LuAsO₄ in P4/nbm by PET-OMAD-S (machine-learned potential) => conventional cell volume 136.6 Å³, number of atoms in the cell 12, volume per atom 11.38 Å³
Lu2Pt2Cu in P4/mbm by r²SCAN => conventional cell volume (Z = 2) 195.8 Å³
Cu₂GeS₂Te in Cm by GGA-PBEsol => conventional cell volume (Z = 2) 244.2 Å³
Nb6MgPd3 in Amm2 by r2SCAN+SOC => conventional cell volume (Z = 2) 341.8 Å³
NiFe3O5F in P21/c by r2SCAN+U => conventional cell volume (Z = 4) 410.8 Å³, volume per atom 10.27 Å³
MgTe₃ in P4̄2₁m by PET-OMat-S (machine-learned potential) => conventional cell volume (Z = 2) 283.9 Å³
CrAuPd₆ in P4/mmm by GGA-PBEsol (remark: not the ground state) => conventional cell volume (Z = 1) 117.0 Å³, volume per atom 14.62 Å³
Ba2CdMnO4 in P3121 by r2SCAN+U => conventional cell volume (24 atoms) 446.4 Å³
FeRh₆Ir in P4/mmm by r²SCAN => conventional cell volume 109.2 Å³, number of formula units Z 1
CsNa6Au2 in P4/mmm by r2SCAN+rVV10 => conventional cell volume (Z = 1) 293.9 Å³
CaPS₃ in R3̄ by PET-OMat-S+D3(BJ) (machine-learned potential) => conventional cell volume (hexagonal axes) 682.1 Å³, number of formula units Z 6
RhPCl₂ in P3m1 by MACE-MPA-0+D3(BJ) (machine-learned potential) => conventional cell volume (Z = 1) 80.09 Å³, volume per atom 20.02 Å³